Calculated properties

Compound; Space group; Functional; Result
B2 TiRh; -; rSCAN; "volume of the unit cell 29.57 Å³; number of formula units Z 1"
rhombohedral ScSiS3; R-3; rev-vdW-DF2; "volume of the unit cell (hexagonal axes) 631.6 Å³; number of atoms in the cell 30"